At the DFT-r2SCAN level, SrRhIrSi2 (space group I-4m2, No. 119) shows a 11 component of the elastic stiffness tensor in Voigt notation of 263 GPa, a 12 component of the elastic stiffness tensor in Voigt notation of 102 GPa, a 13 component of the elastic stiffness tensor in Voigt notation of 54.1 GPa, a 33 component of the elastic stiffness tensor in Voigt notation of 103 GPa, a 44 component of the elastic stiffness tensor in Voigt notation of 86.4 GPa and a 66 component of the elastic stiffness tensor in Voigt notation of 125 GPa.
According to DFT-r2SCAN, FeCoSb4 (space group P2/m, No. 10) has a 44 component of the elastic stiffness tensor in Voigt notation of 51.0 GPa, a 55 component of the elastic stiffness tensor in Voigt notation of 107 GPa, a 66 component of the elastic stiffness tensor in Voigt notation of 90.7 GPa, a 15 component of the elastic stiffness tensor in Voigt notation of 1.5 GPa, a 25 component of the elastic stiffness tensor in Voigt notation of 3.8 GPa and a 35 component of the elastic stiffness tensor in Voigt notation of 4.8 GPa.
According to DFT-r2SCAN, MnAu6In (space group C2/m, No. 12) has a 11 component of the elastic stiffness tensor in Voigt notation of 167 GPa, a 12 component of the elastic stiffness tensor in Voigt notation of 124 GPa, a 13 component of the elastic stiffness tensor in Voigt notation of 111 GPa, a 22 component of the elastic stiffness tensor in Voigt notation of 151 GPa, a 23 component of the elastic stiffness tensor in Voigt notation of 120 GPa and a 33 component of the elastic stiffness tensor in Voigt notation of 146 GPa.
According to DFT-r2SCAN, BaPdIn2 (space group Cmcm, No. 63) has a 44 component of the elastic stiffness tensor in Voigt notation of 18.7 GPa, a 55 component of the elastic stiffness tensor in Voigt notation of 40.2 GPa and a 66 component of the elastic stiffness tensor in Voigt notation of 20.9 GPa.
At the DFT-r2SCAN level, ZrSi (space group Pnma) shows a 11 component of the elastic stiffness tensor in Voigt notation of 241 GPa, a 12 component of the elastic stiffness tensor in Voigt notation of 113 GPa, a 13 component of the elastic stiffness tensor in Voigt notation of 76.0 GPa, a 22 component of the elastic stiffness tensor in Voigt notation of 251 GPa, a 23 component of the elastic stiffness tensor in Voigt notation of 80.6 GPa and a 33 component of the elastic stiffness tensor in Voigt notation of 310 GPa.
According to DFT-r2SCAN, CrPd5As (space group P4/mmm, No. 123) has a 11 component of the elastic stiffness tensor in Voigt notation of 218 GPa, a 12 component of the elastic stiffness tensor in Voigt notation of 139 GPa, a 13 component of the elastic stiffness tensor in Voigt notation of 126 GPa, a 33 component of the elastic stiffness tensor in Voigt notation of 224 GPa, a 44 component of the elastic stiffness tensor in Voigt notation of 66.8 GPa and a 66 component of the elastic stiffness tensor in Voigt notation of 80.0 GPa.
At the r2SCAN+U level, Ca2CrHfO6 (space group P21/c, No. 14) shows a 44 component of the elastic stiffness tensor in Voigt notation of 108 GPa, a 55 component of the elastic stiffness tensor in Voigt notation of 94.6 GPa, a 66 component of the elastic stiffness tensor in Voigt notation of 113 GPa, a 15 component of the elastic stiffness tensor in Voigt notation of 5.3 GPa, a 25 component of the elastic stiffness tensor in Voigt notation of 5.3 GPa and a 35 component of the elastic stiffness tensor in Voigt notation of -6.8 GPa.
According to r2SCAN+U+rVV10, FeCl2 (space group C2/m) has a 46 component of the elastic stiffness tensor in Voigt notation of -1.2 GPa.
At the DFT-r2SCAN level, Rb2Ti4O9 (space group C2/m) shows a 44 component of the elastic stiffness tensor in Voigt notation of 61.7 GPa, a 55 component of the elastic stiffness tensor in Voigt notation of 42.6 GPa, a 66 component of the elastic stiffness tensor in Voigt notation of 24.7 GPa, a 15 component of the elastic stiffness tensor in Voigt notation of 6.8 GPa, a 25 component of the elastic stiffness tensor in Voigt notation of 5.5 GPa and a 35 component of the elastic stiffness tensor in Voigt notation of -29.5 GPa.
At the DFT-r2SCAN level, V11Rh (space group Immm) shows a 11 component of the elastic stiffness tensor in Voigt notation of 280 GPa, a 12 component of the elastic stiffness tensor in Voigt notation of 139 GPa, a 13 component of the elastic stiffness tensor in Voigt notation of 205 GPa, a 22 component of the elastic stiffness tensor in Voigt notation of 326 GPa, a 23 component of the elastic stiffness tensor in Voigt notation of 148 GPa and a 33 component of the elastic stiffness tensor in Voigt notation of 265 GPa.
At the r2SCAN+rVV10 level, C22H16CoN14S2 (space group P-1, No. 2) shows a 45 component of the elastic stiffness tensor in Voigt notation of -0.7 GPa, a 46 component of the elastic stiffness tensor in Voigt notation of -3.7 GPa and a 56 component of the elastic stiffness tensor in Voigt notation of -1.4 GPa.
According to DFT-r2SCAN, GaPO4 (space group I-4, No. 82) has a 16 component of the elastic stiffness tensor in Voigt notation of -1.7 GPa.